Computed values

## In4PN3 (P-43m)
MACE-MPA-0 (machine-learned potential) results
cell volume V: 144.0 Å³
number of atoms in the cell: 8

## CsIBr2 (R-3m)
r2SCAN results
unit cell volume (hexagonal axes): 489.3 Å³
number of atoms in the cell: 12

## Ti3SiO8 (Cmmm)
RPBE results
cell volume: 244.2 Å³
number of formula units Z: 2

## MgCu2SnTe4 (I-42m)
r²SCANh results
cell volume: 477.0 Å³
number of atoms in the cell: 16

## NiPtSe2 (P-3m1)
PBE results
unit cell volume: 69.22 Å³
number of formula units Z: 1
volume per atom: 17.30 Å³

## TlZnCl3 (C2/m)
PBEsol results
cell volume: 544.1 Å³
number of atoms in the cell: 20

## MoSnS3Se (P3m1)
PBE+D3(BJ) results
volume of the unit cell (Z = 1): 122.6 Å³
volume per atom: 20.43 Å³

## full-Heusler Ru2TiSi
PET-MAD (a learned potential that was trained on r²SCAN), at its own relaxed structure and not DFT's results
cell volume V (Z = 4): 211.8 Å³

## LiHgBiF6 (P3)
SCAN+rVV10 results
unit cell volume (Z = 1): 107.6 Å³

## PbZnTe2 (I4/mcm)
r2SCAN results
unit cell volume: 458.1 Å³
number of atoms in the cell: 16
volume per atom: 28.63 Å³

## AgSbO3 (Pm-3m)
PET-OMat-S (machine-learned potential) results
conventional cell volume (5 atoms): 63.54 Å³

## 4H-Ge (P6_3/mmc)
PBEsol results
cell volume: 183.9 Å³
number of atoms in the cell: 8

## HfTiFe4 (F-43m)
r²SCAN+rVV10 results
remark: doubtful
volume of the conventional unit cell: 329.8 Å³
number of atoms in the cell: 24

## Ti2Mn2CuAl (C2/m)
r2SCAN results
unit cell volume (12 atoms): 178.1 Å³

## Ba3PbCl8 (I4/mmm)
r²SCAN+rVV10 results
volume of the unit cell: 748.3 Å³
number of formula units Z: 2

## C12H12BIN2O3 (P-1)
r²SCAN+rVV10 results
unit cell volume (62 atoms): 638.0 Å³